First-principles data

SrRu2Sn3 in Cmcm by DFT-r2SCAN -> reflectance (450 nm) 41 %, reflectance (550 nm) 40 %, reflectance (633 nm) 45 %, reflectance (650 nm) 46 %
lanthanum gold tin silicide (La2Au2SnSi) in P3m1, no. 156 by DFT-r2SCAN -> reflectance (450 nm) 44 %, reflectance (550 nm) 43 %, reflectance (633 nm) 49 %, reflectance (650 nm) 50 %
intermetallic Ti2Ru3Ga in P-3m1, no. 164 by DFT-r2SCAN -> reflectance (450 nm) 57 %, reflectance (550 nm) 57 %, reflectance (633 nm) 56 %, reflectance (650 nm) 55 %
intermetallic MoGaAl in P1, no. 1 by DFT-r2SCAN -> reflectance (450 nm) 46 %, reflectance (550 nm) 51 %, reflectance (633 nm) 51 %, reflectance (650 nm) 51 %
intermetallic Sc3Sn in Pm-3m, no. 221 by DFT-r2SCAN -> reflectance (450 nm) 45 %, reflectance (550 nm) 43 %, reflectance (633 nm) 46 %, reflectance (650 nm) 45 %
indium selenide (In3Se) in Cmmm, no. 65 by r2SCAN+rVV10 -> reflectance (450 nm) 58 %, reflectance (550 nm) 51 %, reflectance (633 nm) 58 %, reflectance (650 nm) 60 %
intermetallic SrAu5Ga in I-4m2, no. 119 by DFT-r2SCAN -> reflectance (450 nm) 55 %, reflectance (550 nm) 69 %, reflectance (633 nm) 65 %, reflectance (650 nm) 64 %
zirconium tin antimonide (ZrSnSb) in Fddd, no. 70 by DFT-r2SCAN -> reflectance (450 nm) 53 %, reflectance (550 nm) 53 %, reflectance (633 nm) 55 %, reflectance (650 nm) 55 %
intermetallic ScMg3Ir8 in P3m1, no. 156 by DFT-r2SCAN -> reflectance (450 nm) 59 %, reflectance (550 nm) 65 %, reflectance (633 nm) 62 %, reflectance (650 nm) 62 %
CoRh2Pt in P4/mmm by DFT-r2SCAN -> reflectance (450 nm) 73 %, reflectance (550 nm) 74 %, reflectance (633 nm) 76 %, reflectance (650 nm) 76 %
intermetallic TiTaCrCo in F-43m, no. 216 by DFT-r2SCAN -> reflectance (450 nm) 58 %, reflectance (550 nm) 58 %, reflectance (633 nm) 57 %, reflectance (650 nm) 57 %
YRhZn3 in P21/m by DFT-r2SCAN -> reflectance (450 nm) 51 %, reflectance (550 nm) 56 %, reflectance (633 nm) 60 %, reflectance (650 nm) 60 %